Computed values

| Crystal | Space group | Functional | Width of the photon-energy interval showing hyperbolic behaviour [eV] | CIELAB chroma C*ab | Lightness index L* | CIELAB a* | b* | Plasma energy (minimum over polarisation directions) [eV] |
|---|---|---|---|---|---|---|---|---|
| BaPdGe | P213 | DFT (r2SCAN) | 0.00 | 4 | 76 | -4 | 2 | 2.14 |